DFT results

LDA predicts that B1 AlN has a unit-cell volume (Z = 4) of 64.87 Å³.
r2SCAN+rVV10 predicts that SnP₂N₄ in Cmm2, #35 has a unit-cell volume of 1131 Å³ and a number of formula units Z of 12.
WC predicts that NaLi₃B₂F₁₀ in C2/m, #12 has a unit-cell volume (32 atoms) of 351.2 Å³.
PET-OMat-S (machine-learned potential) predicts that PdSn in Pm-3m has a unit-cell volume (2 atoms) of 38.09 Å³ and a volume per atom of 19.04 Å³.
r²SCAN gives TiNi₆Si in P4/mmm, #123 a unit-cell volume (Z = 1) of 87.12 Å³.
r²SCAN gives ScPt₂Zn in P6₃/mmc, #194 a unit-cell volume of 135.7 Å³, a number of formula units Z of 2 and a volume per atom of 16.96 Å³.
r²SCAN predicts that (NH₄)₃KSn₄F₁₂ in R3, #146 has a unit-cell volume (hexagonal axes) of 1267 Å³ and a number of formula units Z of 3.
r²SCAN predicts that Cu₂InAlTe₄ in I4̄2m, #121 has a unit-cell volume (16 atoms) of 460.8 Å³ and a volume per atom of 28.80 Å³.
r2SCAN+rVV10 gives HfSnPtS₆ in P3m1, #156 a unit-cell volume (Z = 1) of 192.7 Å³.
GGA-PBEsol predicts that cubic Si₃N₄ has a unit-cell volume of 464.9 Å³ and a number of formula units Z of 8.
GGA-PBEsol gives Pt₄CuZn₃ in I4/mmm, #139 a unit-cell volume of 220.6 Å³ and a number of formula units Z of 2.
optB88-vdW gives PdNb₂S₆ in C2/m, #12 a unit-cell volume (18 atoms) of 356.5 Å³.
r²SCAN predicts that Ta₅Fe in Cmmm, #65 has a unit-cell volume of 199.6 Å³, a number of formula units Z of 2 and a volume per atom of 16.64 Å³.
r²SCAN gives VAgAl in P4/nmm a unit-cell volume of 90.84 Å³ and a number of atoms in the cell of 6.
GGA-PBEsol predicts that Hf8NbC6 in C2/m has a unit-cell volume (30 atoms) of 429.3 Å³ and a volume per atom of 14.31 Å³.
HSE06 predicts that Ti₄CoCu₃ in P4mm, #99 has a unit-cell volume (8 atoms) of 111.5 Å³.
r²SCAN predicts that Ta3Mo in P2/m has a unit-cell volume (Z = 1) of 69.41 Å³.
PET-MAD-S 1.6 (machine-learned potential) predicts that PbWS4 in I41/a has a unit-cell volume of 609.9 Å³ and a number of formula units Z of 4.
GFN1-xTB (tight binding) gives zinc-blende SiSn a unit-cell volume (8 atoms) of 219.8 Å³.
HSE06 gives TbNbSi in P4/nmm a unit-cell volume (6 atoms) of 122.5 Å³.
GGA-PBEsol predicts that AlGaPAs in I4̄m2, #119 has a unit-cell volume of 278.0 Å³, a number of formula units Z of 4 and a volume per atom of 17.38 Å³.
GGA-PBEsol gives LaNi₂BiAs in P4/nmm, #129 a unit-cell volume (Z = 2) of 189.7 Å³ and a volume per atom of 18.97 Å³.
r²SCAN gives Ga2AlAs2Sb in Imm2 a unit-cell volume of 297.5 Å³ and a number of formula units Z of 2.
PET-OMat-S (machine-learned potential) gives CaHfPd₁₀ in P6/mmm, #191 a unit-cell volume of 212.8 Å³, a number of atoms in the cell of 12 and a volume per atom of 17.74 Å³.
r²SCAN gives Ta₄Ni₄B₃ in P6̄m2, #187 a unit-cell volume (Z = 1) of 130.6 Å³ and a volume per atom of 11.87 Å³.
MACE-MPA-0 (machine-learned potential) predicts that AuHgPb8 in C222 has a unit-cell volume (Z = 2) of 623.2 Å³.
r²SCAN predicts that TiVAl₆ in P4/mmm, #123 has a unit-cell volume of 120.3 Å³, a number of formula units Z of 1 and a volume per atom of 15.04 Å³.
r2SCAN+rVV10 gives KFe(CN)₃ in Fm3̄m, #225 a unit-cell volume (Z = 8) of 965.8 Å³ and a volume per atom of 15.09 Å³.
r²SCAN gives CeEu₂AuO₆ in P1̄, #2 a unit-cell volume (Z = 1) of 145.5 Å³ and a volume per atom of 14.55 Å³.
r2SCAN+rVV10 predicts that TlBiSbTe₂ in R3̄m, #166 has a unit-cell volume (hexagonal axes) of 2004 Å³ and a number of formula units Z of 12.
PET-OMat-S (machine-learned potential) predicts that Fe₆InSb in P4/mmm, #123 has a unit-cell volume (8 atoms) of 109.9 Å³.
GGA-PBEsol predicts that Na₂Cu₂SnTe₄ in C2/m, #12 has a unit-cell volume (18 atoms) of 467.9 Å³.